{"formula": "AlB2-type YB2", "sg": "P6/mmm", "xc": "r2SCAN+rVV10", "B0 [GPa]": 170}
{"formula": "Zn4Cd2S5Se", "sg": "R3m", "xc": "r²SCAN", "electron effective mass m* [m0]": 0.17}
{"formula": "La5Se7", "sg": "C2/m", "xc": "r2SCAN+rVV10", "mean Bader effective charge QB of La [e]": 1.80, "mean Bader effective charge QB of Se [e]": -1.28}
{"formula": "TcSr2K3O6", "sg": "C2/m", "xc": "r2SCAN shifted to the HSE06 gap", "index of refraction for b-polarized light (589 nm)": 0.37, "index of refraction at 589 nm along a principal axis tilted 19° from a": 1.81, "refractive index (589 nm, 38° from c)": 1.98}
{"formula": "Ba3Po2Se", "sg": "P-3m1", "xc": "r2SCAN shifted to the HSE06 gap+SOC", "calculated E_onset − Eg [eV]": 0.57, "absorption threshold for vertical transitions at α = 10 μm⁻¹ [eV]": 2.60, "direct-transition absorption coefficient α(589 nm) [per μm]": 4.5, "ideal solar conversion efficiency of a 0.5 micron thick PV cell without phonon-assisted absorption [%]": 14.9}
{"formula": "WRb2OF6", "sg": "Cm", "xc": "r2SCAN+U+rVV10", "B0 [GPa]": 15}
{"formula": "Ga2Ba2SiO7", "sg": "P21", "xc": "r²SCAN", "C46 [GPa]": -0.8}
{"formula": "InNaRbI3", "sg": "P21/m", "xc": "r2SCAN+rVV10", "absolute value of eQV_zz/h at the sodium nucleus [MHz]": 0.777, "highest zero-field quadrupole resonance frequency of the Na nuclei [MHz]": 0.404, "zz component of the In electric-field-gradient tensor in its principal axis system [×10²¹ V/m²]": -7.42, "(Vxx − Vyy)/Vzz at the In site": 0.52, "absolute value of eQV_zz/h at the indium nucleus [MHz]": 139, "highest zero-field quadrupole resonance frequency of the In nuclei [MHz]": 22.6}
{"formula": "In2La6CO", "sg": "Fm-3m", "xc": "r²SCAN", "formation energy per atom [eV/atom]": -1.07}
{"formula": "PbCaBr4", "sg": "C2/m", "xc": "r2SCAN+rVV10", "electron effective mass along the b axis [m0]": 0.36, "me* at 12° from c [m0]": 0.70, "conduction-band effective mass 12° off the bc-plane normal [m0]": 3.0}
{"formula": "YCu4As2", "sg": "P42/mnm", "xc": "r²SCAN", "electronic density of states at the Fermi level N(EF) [per eV per atom]": 0.27}
{"formula": "AuAgP3", "sg": "C2/m", "xc": "r²SCAN", "C44 [GPa]": 37.4, "C55 [GPa]": 34.9, "C66 [GPa]": 6.5, "C15 [GPa]": -37.4, "C25 [GPa]": 0.1, "C35 [GPa]": -10.0}